{"compound": "monoclinic Ge₂Bi₂Te₅", "space_group": "Cm, monoclinic", "method": "DFT (r2SCAN)", "volume of the conventional unit cell [Å³]": 601.7, "number of atoms in the cell": 18}
{"compound": "rock-salt CrN", "method": "DFT (PBE)", "remark": "not the ground state; doubtful", "unit cell volume (8 atoms) [Å³]": 71.57}